{"compound": "hexagonal MnAl6Ge2", "space_group": "P-62m", "method": "r²SCAN", "unit cell volume [Å³]": 141.9, "number of formula units Z": 1}
{"compound": "monoclinic InGa4AlAs6", "space_group": "Cm", "method": "GGA-PBEsol", "unit-cell volume (Z = 2) [Å³]": 566.5}
{"compound": "hexagonal Ca(OH)Cl", "space_group": "P6_3mc", "method": "vdW-DF-cx", "unit-cell volume [Å³]": 125.0, "number of atoms in the cell": 8}
{"compound": "monoclinic InGa3Al8As12", "space_group": "Cm", "method": "PET-OMAD-S (machine-learned potential)", "unit cell volume [Å³]": 1117, "number of atoms in the cell": 48}
{"compound": "rocksalt ZrN", "space_group": "Fm-3m", "method": "SCAN", "volume of the conventional unit cell (8 atoms) [Å³]": 96.26}
{"compound": "hexagonal Pd2Te", "space_group": "P6_3/mmc", "method": "r²SCAN", "cell volume V (6 atoms) [Å³]": 117.1}
{"compound": "C-type La2O3", "method": "r2SCAN+rVV10", "unit cell volume (80 atoms) [Å³]": 1460}
{"compound": "cubic MgCd2Nd", "space_group": "Fm-3m", "method": "PBEsol+U", "cell volume (Z = 4) [Å³]": 397.6}
{"compound": "rhombohedral Fe3Ni", "space_group": "R-3m", "method": "r²SCAN", "cell volume V (hexagonal axes, 12 atoms) [Å³]": 137.8, "volume per atom [Å³]": 11.48}
{"compound": "orthorhombic Sb2Se3", "space_group": "Pnma", "method": "r2SCAN+D3(BJ)", "cell volume (Z = 4) [Å³]": 551.3}
{"compound": "hexagonal NbTe2", "space_group": "P6_3/mmc", "method": "rev-vdW-DF2", "unit-cell volume [Å³]": 316.5, "number of formula units Z": 4}
{"compound": "Cr2F5", "space_group": "Cmmm", "method": "r2SCAN+U", "unit cell volume (28 atoms) [Å³]": 966.6, "volume per atom [Å³]": 34.52}